DFT results

Cu2HgSSiTe3 (space group Cm, No. 8); derived from AMSET without the carriers' screening of phonons (r2SCAN's bands fitted to HSE06's, with spin-orbit coupling), and from the phonons' Boltzmann equation (r2SCAN+rVV10); p-type zT_max at 300 K using the computed κ_lat 0.12